Computed values

With PBEsol, we obtain for tetragonal LaTiPt2Al (I-4m2) a lowest optical phonon at the zone centre (negative if imaginary) of 90.81 cm⁻¹, a resistivity from phonons at 300 K (in the basal plane) of 56.55 μΩ cm, a resistivity from phonons at 300 K (along c) of 226.0 μΩ cm, an electron-phonon coupling constant λ of 0.543 and an electrons' mean free path at 300 K of 2.394 nm.
Calculations on rhombohedral Mg2Cd3S3Te2 (R3m) (+0.8% axial strain in the [11-20] direction) with HSE06 yield a lowest optical phonon at the zone centre (negative if imaginary) of 26.48 cm⁻¹.
With rVV10, we obtain for CaGeI4 (C2/m) a lowest optical phonon at the zone centre (negative if imaginary) of 39.02 cm⁻¹.
Calculations on orthorhombic TiFe (Cmmm) with PBEsol yield a lowest optical phonon at the zone centre (negative if imaginary) of 143.7 cm⁻¹.
Calculations on hexagonal YSn3N4 (P63/mmc) with PET-OMAD-S (machine-learned potential) yield a lowest optical phonon at the zone centre (negative if imaginary) of -56.09 cm⁻¹.
With MACE-MPA-0 (machine-learned potential), we obtain for tetragonal TiCu2Ni2 (I4/mmm) (lattice parameters set to TiCu2Al2 values) a lowest optical phonon at the zone centre (negative if imaginary) of 104.3 cm⁻¹.
With MACE-MPA-0 (machine-learned potential), we obtain for rhombohedral Zn5S2Se2Te (R3m) (+3% biaxial strain parallel to (10-10), zero out-of-plane strain) a lowest optical phonon at the zone centre (negative if imaginary) of 34.82 cm⁻¹.
With PBEsol, we obtain for Mg4Au4GaSn3 (P-43m) a lowest optical phonon at the zone centre (negative if imaginary) of 62.45 cm⁻¹.
With r²SCAN+rVV10, we obtain for monoclinic OsInOCl4 (C2/m) a lowest optical phonon at the zone centre (negative if imaginary) of 30.84 cm⁻¹.
With HSEsol, we obtain for damiaoite (PtIn2) ([110]–[001] shear strain: +1.5%) a lowest optical phonon at the zone centre (negative if imaginary) of 141.2 cm⁻¹.
With PBEsol, we obtain for Pb2SnSSe2 (P-3m1) (+2% biaxial strain in the (10-10) plane) a lowest optical phonon at the zone centre (negative if imaginary) of 19.27 cm⁻¹.
Calculations on Mg2Cu3Sb (P-3m1) with PBEsol yield a lowest optical phonon at the zone centre (negative if imaginary) of 51.10 cm⁻¹.